Calculated properties

r2SCAN gives orthorhombic C2 La1 W1 [No. 62] a mean Bader basin volume (La) of 19.5 Å³, a mean Bader basin volume (W) of 13.2 Å³ and a mean Bader basin volume (C) of 13.6 Å³.
r2SCAN predicts that V3W3Si2 [R32] has a mean Bader basin volume (V) of 9.9 Å³, a mean Bader basin volume (W) of 16.7 Å³ and a mean Bader basin volume (Si) of 15.1 Å³.